We ran r²SCAN+rVV10 with HSE06 band edges on the point defect H_i in hexagonal gallium(II) telluride in P6_3/mmc (at the defect's most favorable μ limit) and found that its formation energy with the Fermi level at midgap is 1.59 eV.